DFT results

r²SCAN run on BiMnO₃ (bismuth manganite) (space group C2/c) finished: energy above hull = 34 meV/atom, cohesive energy = 4.48 eV/atom, states at Fermi level = 0.03 per eV per atom, unenhanced Sommerfeld coefficient = 0.40 mJ/(mol K²), density = 8.50 g/cm³, formation energy with spin-orbit coupling = -1.584 eV/atom; vs experiment: BiMnO3 (perovskite): density = 8.43 g/cm³ (from unit-cell volume)
r²SCAN+rVV10 run on potassium cerium magnesium sulfide (K₃Ce₃MgS₈) (space group R3̄m) finished: energy above hull = 61 meV/atom, cohesive energy = 4.71 eV/atom, states at Fermi level = 0.91 per eV per atom, unenhanced Sommerfeld coefficient = 32.1 mJ/(mol K²), density = 3.28 g/cm³
r²SCAN run on lanthanum yttrium scandium selenide (LaY₂ScSe₄) (space group P2/m) finished: energy above hull = 52 meV/atom, cohesive energy = 5.27 eV/atom, states at Fermi level = 0.59 per eV per atom, unenhanced Sommerfeld coefficient = 11.12 mJ/(mol K²), density = 5.79 g/cm³
r²SCAN run on barium copper palladium oxide (BaCu₃Pd₄O₁₂) (space group Im3̄) finished: energy above hull = 33 meV/atom, cohesive energy = 4.04 eV/atom, states at Fermi level = 0.38 per eV per atom, unenhanced Sommerfeld coefficient = 17.8 mJ/(mol K²), density = 7.30 g/cm³